tetragonal MoAl2O6 (space group P4_2/mnm) was studied in AMSET (on r²SCAN's bands), where its photodiode electron mobility μ_n equals 44.4 cm²/(V s) and its hole drift mobility in the photodiode equals 28.5 cm²/(V s).